Calculated properties

Al2SnO(BO3)2 in R-3 by hybrid DFT (HSE06) → calculated energy gap 5.07 eV
ordered Sr0.5Ca0.5FeO3 in R32 by DFT (r2SCAN) → calculated energy gap 0.00 eV